DFT results

* Zn3SSe2 [Cm], neutral point defect v_Se (site 4 of 4), vs. pure elements, 36 atoms/cell: PBEsol formation energy 3.34 eV
* Au4Ag3Pt [Immm]: r²SCAN resistivity times mean free path along worst axis 16.4 ×10⁻¹⁶ Ω m²
* Co2Tl3Br8 [P-1]: r²SCAN+U+rVV10 states at the Fermi level 0.39 per eV per atom
* Ir4Co [R-3m]: PBEsol net magnetic moment 0.32 μB per atom
* ScBiO4 [Cmmm], point defect N_O, 4j site, fractional coordinates 0, 0.2, 0.5, in equilibrium with the competing phases the host would decompose into: r²SCAN with HSE06 band edges formation energy with Fermi level at valence band top (charge +1) 5.69 eV, formation energy with Fermi level at valence band top (charge 0) 5.76 eV, formation energy with Fermi level at valence band top (charge -1) 7.82 eV
* Zn3Mg4Sb2O12 [C2/c]: r²SCAN electron mass (at 19° from [101]) 0.33 m_e, electron mass (across that direction) 0.32 m_e
* MgO2 [Pa-3], under biaxial strain of -1% in the (001) plane: PBEsol+D3(BJ) energy relative to the unstrained cell 1.782 meV/atom, mean in-plane stress, positive in tension -3.134 GPa
* Zr2ScMgN4 [Imma], Mg_Zr–Zr_Mg double antisite, charge: 0: r²SCAN energy to exchange two nearby atoms -0.26 eV
* Ni9Ga2Sb [P4/mmm]: r²SCAN field gradient Vzz (Ga) -0.09 ×10²¹ V/m², field gradient's asymmetry (Ga) 0.00, quadrupole coupling size (Ga) 0.382 MHz, highest NQR line (Ga) 0.191 MHz, field gradient Vzz (Sb) 4.84 ×10²¹ V/m², field gradient's asymmetry (Sb) 0.00
* hexagonal InNi3, for T = 600 K: r²SCAN median free path (heat carriers) 5.6 nm, median speed (heat carriers) 2.4 km/s, median lifetime (heat carriers) 2.2 ps
* GaCuGeS4 [I-4]: r²SCAN mean electron effective mass 0.42 electron masses
* Ni2Fe2Mn(0001) surface [R-3m], 4.0 Å thick film: HISS (remark: doubtful: the cells may be in different spin or electronic states, so their differences needn't come from the stated change) net magnetic moment 2.60 μB per atom
* BaSbF5 [Pbcm], at 300 K: r²SCAN lattice thermal conductivity (a) 0.76 W/(m K), lattice thermal conductivity (b) 0.75 W/(m K), lattice thermal conductivity (c) 1.1 W/(m K)
* Ni9Mn2Sb [P4/mmm]: r²SCAN site moments (Mn) 3.57 μB
* SrLa3Ir [Imma]: r²SCAN electrons per atom (filled shells, La 5d) 2.2, band centre from the Fermi level (filled shells, La 5d) -1.57 eV, electrons per atom (filled shells, La 4f) 0.1, band centre from the Fermi level (filled shells, La 4f) -1.99 eV, electrons per atom (filled shells, Ir 5d) 7.9, band centre from the Fermi level (filled shells, Ir 5d) -3.05 eV
* Pm2GeO5 [P21/c]: r²SCAN volume 14.2 Å³ per atom
* ordered Mg0.5Hg0.5SnP2 [I-4], point defect v_Hg: r²SCAN+rVV10 with HSE06 band edges (remark: further charges may be stable) emission width at 300 K (electron capture at charge +1) 0.31 eV
* Nb2MgB6 [P6/mmm]: MS2 calculated band gap 0.00 eV
* BiRbClF3 [C2/m]: r²SCAN mean electron effective mass 1.10 electron masses
* Ga2SiSe [I-42d]: r²SCAN (remark: signs depend on the cell's orientation) piezoelectric strain coefficient (d14) 8.5 pC/N, piezoelectric strain coefficient (d36) 7.8 pC/N
* inverse spinel Fe3O4: r²SCAN lattice constant a 8.354 Å [experiment: a = 8.39 Å (magnetite)]
* Mo2C [P-31m]: PBEsol density of states within about 0.4 eV of the Fermi level 0.641 states/eV per atom
* Ga4Pt3MgCa2 [P-4m2]: r²SCAN elastic constant (C11) 98.7 GPa, elastic constant (C12) 86.5 GPa, elastic constant (C13) 88.2 GPa, elastic constant (C33) 150 GPa, elastic constant (C44) 37.6 GPa, elastic constant (C66) 31.9 GPa
* Ga2Au2Ni3 [R-3m]: r²SCAN calculated band gap with spin-orbit coupling 0.00 eV
* Al4Au3AgBa2 [P-4m2]: r²SCAN plasma frequency 3.98 eV, rms Fermi velocity 4.93 ×10⁵ m/s, resistivity times mean free path 16.6 ×10⁻¹⁶ Ω m², lowest plasma frequency 3.15 eV, highest plasma frequency 4.33 eV, resistivity times mean free path along best axis 13.2 ×10⁻¹⁶ Ω m²
* ZrGeSi4N8 [I-4]: GFN1-xTB (tight binding) (remark: doubtful) hole mass (harmonic mean over directions) 8.041 m_e
* CsAg5Te3 [P42/mnm]: revTPSS formation energy -0.26 eV per atom
* AcNa3S3 [R-3]: r²SCAN with spin–orbit coupling valence spin splitting 0.00 meV, valence spin splitting coefficient α 0.00 eV Å, conduction spin splitting 0.00 meV, conduction spin splitting coefficient α 0.00 eV Å
* VLiO2 [I41/amd], neutral point defect O_i, supercell of 32 atoms: r²SCAN largest shift of a host atom 0.494 Å
* Cs2ClF [P4/mmm]: SevenNet-l3i5+D3(BJ) (machine-learned potential) volume 35.9 Å³ per atom
* Al5In2P5Sb2 [R3m], +1.5% uniaxial strain parallel to [11-20]: HSE06 lattice constant a 4.093 Å, lattice constant c 70.23 Å, density 3.695 g/cm³, mean distance to the nearest neighbour 2.461 Å, shortest distance from P to its first shell of neighbours 2.355 Å, longest distance from P to its first shell of neighbours 2.564 Å
* TaHf2Se6 [R-3], two-dimensional (2D) nanosheet, 1L nanosheet: r²SCAN+rVV10 cleavage energy 0.34 J/m²